First-principles data

Crystal; Space group; Method; Im ε_inter at ħω = 0.5 eV; Im ε_inter at ħω = 0.75 eV; Im ε_inter at ħω = 1 eV; Im ε_inter at ħω = 1.25 eV; Im ε_inter at ħω = 1.5 eV; Im ε_inter at ħω = 2 eV
orthorhombic EuCo2Ga3; Cmcm, no. 63; r2SCAN; 45; 37; 32; 24; 24; 20
Sr2AuIn; P4/mmm; r2SCAN; 68; 48; 28; 13; 9.7; 7.0